{"formula": "CuIrTeO6", "sg": "C2/c", "xc": "r2SCAN+U", "total magnetic moment per formula unit [μB]": 2.00}
{"formula": "Li5Ni3Si4", "sg": "P-3m1", "xc": "r2SCAN", "net moment per formula unit [μB]": 0.00}
{"formula": "Mn2CrGa", "sg": "Fm-3m", "xc": "r2SCAN", "total magnetic moment per formula unit [μB]": 4.2}
{"formula": "KC2Sb", "sg": "Immm", "xc": "r2SCAN", "net magnetic moment [μB/formula unit]": 0.00}